Calculated properties

formula, symmetry, case, method, first bright exciton energy with spin-orbit correction [eV]
monoclinic Y₂Ge₂O₇, "C2/m, monoclinic", gap: G0W0, "derived from HSE06, and from the Bethe-Salpeter equation (on r2SCAN's bands, from G0W0's gap), with any spin-orbit correction", 6.19
wolframite InTaO₄, -, -, "derived from HSE06, and from the Bethe-Salpeter equation (on r2SCAN's bands, from G0W0's gap), with any spin-orbit correction", 5.30